Calculated properties

RuSi2Zr6 (space group P-62m, hexagonal) by r2SCAN+SOC -> unit cell volume 177.3 Å³, number of atoms in the cell 9, volume per atom 19.70 Å³
MgN2O6 (space group Pa-3, cubic) by DFT-PBEsol -> unit cell volume (36 atoms) 432.3 Å³, volume per atom 12.01 Å³
AgCrMo2O8 (space group C2/c, monoclinic) by PBE+U -> unit cell volume (48 atoms) 572.6 Å³
Mg2Pb5S5Se2 (space group Cm, monoclinic) by DFT-r2SCAN -> unit cell volume 697.1 Å³, number of atoms in the cell 28, volume per atom 24.90 Å³
Ni3Cu4 (space group C2/m) by EAM (force field) -> unit cell volume (14 atoms) 168.0 Å³
Ge3W7 (space group P21/m, monoclinic) by DFT-r2SCAN -> unit cell volume (Z = 8) 1442 Å³, volume per atom 18.02 Å³
fcc Co by MACE-MPA-0 (machine-learned potential) -> unit cell volume 43.57 Å³, number of atoms in the cell 4, volume per atom 10.89 Å³
IrMgRuTi (space group F-43m, cubic) by OFR2 -> unit cell volume 229.8 Å³, number of formula units Z 4
GeSb2Te4 (space group R3m, rhombohedral) by DFT (LDA) -> unit cell volume (hexagonal axes) 635.9 Å³, number of atoms in the cell 21
CaH2 (space group P42/mnm, tetragonal) by DFT (LDA) -> unit cell volume 87.88 Å³, number of atoms in the cell 6
Na2O7Si2Sn (space group P-1, triclinic) by DFT-r2SCAN -> unit cell volume (24 atoms) 285.6 Å³, volume per atom 11.90 Å³
HgPb2S4Sn (space group Pmm2, orthorhombic) by DFT-r2SCAN -> unit cell volume (Z = 1) 197.5 Å³
EuFeH8Mg2 (space group P-3m1, trigonal) by DFT-r2SCAN -> unit cell volume 109.6 Å³, number of formula units Z 1, volume per atom 9.130 Å³
CuPdZn2 (space group Fm-3m, cubic) by DFT-r2SCAN -> unit cell volume 212.8 Å³, number of formula units Z 4, volume per atom 13.30 Å³
2H-CuO2Sc by DFT-PBE -> unit cell volume (Z = 2) 104.8 Å³
Ag2AlTi (space group Fm-3m, cubic) by DFT-HSE06 -> unit cell volume 263.9 Å³, number of formula units Z 4
Au5CuSn6 (space group P-3m1, trigonal) by DFT-PBEsol -> unit cell volume 261.4 Å³, number of formula units Z 1
In2NbO8Ta (space group P2, monoclinic) by DFT-HSE06 -> unit cell volume (12 atoms) 144.7 Å³
LiZr2Sb3 (space group P-4m2) by DFT-r2SCAN -> unit cell volume (6 atoms) 138.1 Å³, volume per atom 23.01 Å³
BaIn4Sr3Zn4 (space group Pm, monoclinic) by PET-OMAD-S (machine-learned potential) -> unit cell volume 314.9 Å³, number of formula units Z 1, volume per atom 26.24 Å³
LaSiBi (space group Cmcm) by r2SCAN+rVV10 -> unit cell volume (12 atoms) 333.5 Å³
AlN2Y (space group P3m1, trigonal) by DFT-PBE -> unit cell volume 114.9 Å³, number of formula units Z 2
AgBiCl4 (space group C2/m) by vdW-DF-C09 -> unit cell volume 316.0 Å³, number of atoms in the cell 12
Ag2GaInSe4 (space group I-4, tetragonal) by DFT-r2SCAN -> unit cell volume (16 atoms) 423.1 Å³